C₂₄H₂₀N₄O₄ (space group P-1) was studied in DFT-HSE06, where its theoretical band gap equals 3.1 eV.
Within r2SCAN+rVV10, Pb4PoS3 (space group Amm2) is found to have a mean electron mass of 0.22 m_e.
Within SCAN+rVV10, Pt₂AgZn₂ (space group P4/mbm) is found to have a theoretical band gap of 0.0 eV.
Within HSE06+SOC, Ag2GeTe2Se (space group Cmc21) is found to have a undoped conductivity over relaxation time (a, 300 K) of 5e-05 ×10¹⁸ per Ω m s, a undoped conductivity over relaxation time (a, 600 K) of 0.022 ×10¹⁸ per Ω m s, a undoped conductivity over relaxation time (a, 900 K) of 0.17 ×10¹⁸ per Ω m s, a undoped conductivity over relaxation time (b, 300 K) of 5.7e-05 ×10¹⁸ per Ω m s, a undoped conductivity over relaxation time (b, 600 K) of 0.025 ×10¹⁸ per Ω m s and a undoped conductivity over relaxation time (b, 900 K) of 0.21 ×10¹⁸ per Ω m s.
Within r2SCAN+rVV10, Tl₂OsBr₆ (space group I4/mmm) is found to have a distance to the next valence band of its spin of 0.42 eV.
A tin antisite on the calcium site (SnCa) in CaCdSn₂Se₄ (space group P2/m) (in the growth that favours it most) was studied in r2SCAN+rVV10 with HSE06 band edges (remark: further charges may be stable), where its formation energy with Fermi level at valence band top (charge +2) equals 0.74 eV, its formation energy with Fermi level at valence band top (charge +1) equals 0.62 eV and its formation energy with Fermi level at valence band top (charge 0) equals 0.47 eV.
Within DFT-r2SCAN, Sr₂In₃ (space group Fdd2) is found to have a states at the Fermi level per eV per atom of its element (Sr 4d) of 0.40, a states at the Fermi level per eV per atom of its element (In 5s) of 0.032 and a states at the Fermi level per eV per atom of its element (In 5p) of 0.40.
Within DFT (LDA), Ca₂AuB (space group R3m) is found to have a density of states within about 0.2 eV of the Fermi level of 0.691 states/eV per atom, a mean Fermi velocity of 3.779 10⁵ m/s, a Drude plasma energy (mean over directions) of 3.864 eV, a Drude plasma energy (in the basal plane) of 4.457 eV, a Drude plasma energy (along c) of 2.248 eV and a resistivity times mean free path, ρλ (mean over directions) of 19.05 10⁻¹⁶ Ω m².